First-principles data

compound	space group	system	functional	remark	result
trigonal Mo$_6$N	P$\bar{3}$1m, #162	-	PBEsol+DMFT	-	long-time d-shell moment in the paramagnet (maximum over sites) 0.093 μB; maximum short-time (τ = 0) d-shell moment 1.781 μB; mass enhancement m*/m 1.136
monoclinic CrPt$_4$	C2/m, #12	-	PBEsol+DMFT	-	long-time d-shell moment in the paramagnet (maximum over sites) 2.899 μB; maximum short-time (τ = 0) d-shell moment 3.331 μB
(0001) rhombohedral Cr$_3$N$_2$ surface	R$\bar{3}$c, #167	4.7 Å film	PBEsol+DMFT	-	long-time d-shell moment in the paramagnet (maximum over sites) 0.315 μB; maximum short-time (τ = 0) d-shell moment 2.007 μB
CoNi2In	P4/mmm	-	PBEsol+DMFT	-	long-time d-shell moment in the paramagnet (maximum over sites) 1.626 μB; maximum short-time (τ = 0) d-shell moment 1.853 μB
211 MAX phase V$_2$AlC	-	+0.75% biaxial strain in the (10-10) plane	PBEsol+DMFT	-	long-time d-shell moment in the paramagnet (maximum over sites) 0.154 μB; maximum short-time (τ = 0) d-shell moment 1.792 μB; mass enhancement m*/m 1.222
orthorhombic MnPt$_2$Ni$_5$	Pmmm, #47	point defect Li$_{Ni}$ (site 2 of 4), 1 in 20	PBEsol+DMFT	-	long-time d-shell moment in the paramagnet (maximum over sites) 3.591 μB; maximum short-time (τ = 0) d-shell moment 3.751 μB
orthorhombic Nb$_3$Cu$_2$AuZn$_6$	Cmmm, #65	-	PBEsol+DMFT	-	long-time d-shell moment in the paramagnet (maximum over sites) 0.118 μB; maximum short-time (τ = 0) d-shell moment 1.762 μB; mass enhancement m*/m 1.091
rhombohedral MgLa$_2$FeO$_6$	R$\bar{3}$, #148	point defect Va$_{Fe}^{×}$, 40-atom cell	PBEsol+DMFT	-	long-time d-shell moment in the paramagnet (maximum over sites) 2.872 μB; maximum short-time (τ = 0) d-shell moment 3.137 μB
CuMoO4-III	P-1	(100) surface, 13.9 Å film	PBEsol+DMFT	not the ground state	long-time d-shell moment in the paramagnet (maximum over sites) 0.889 μB; maximum short-time (τ = 0) d-shell moment 1.632 μB
paramontroseite VO$_2$	-	+2% uniaxial strain along [001]	PBEsol+DMFT	-	long-time d-shell moment in the paramagnet (maximum over sites) 0.710 μB; maximum short-time (τ = 0) d-shell moment 1.585 μB; mass enhancement m*/m 2.150
tetragonal CrRu$_5$Si$_4$	P4/mmm, #123	-	PBEsol+DMFT	not the ground state	long-time d-shell moment in the paramagnet (maximum over sites) 1.931 μB; maximum short-time (τ = 0) d-shell moment 2.743 μB
orthorhombic FePtPdCu	F222, #22	-	PBEsol+DMFT	-	long-time d-shell moment in the paramagnet (maximum over sites) 2.880 μB; maximum short-time (τ = 0) d-shell moment 3.010 μB
Ni2In-type MnNiSi	-	-	PBEsol+DMFT	-	long-time d-shell moment in the paramagnet (maximum over sites) 2.266 μB; maximum short-time (τ = 0) d-shell moment 2.794 μB
L12 CrNi$_3$	-	-2% uniaxial strain along [001]	PBEsol+DMFT	-	long-time d-shell moment in the paramagnet (maximum over sites) 2.679 μB; maximum short-time (τ = 0) d-shell moment 3.182 μB
Hf3NbAl2	P-3m1	-	PBEsol+DMFT	-	long-time d-shell moment in the paramagnet (maximum over sites) 0.202 μB; maximum short-time (τ = 0) d-shell moment 1.697 μB; mass enhancement m*/m 1.057
(110) monoclinic TiTa$_2$Te$_4$ surface	C2/m, #12	3.5 Å film	PBEsol+DMFT	-	long-time d-shell moment in the paramagnet (maximum over sites) 1.969 μB; maximum short-time (τ = 0) d-shell moment 2.279 μB